DFT results

Ca$_2$Pd$_2$Al$_2$SiGe [Pm, monoclinic], (1+1) SL by GGA-PBEsol -> formation energy -0.62 eV per atom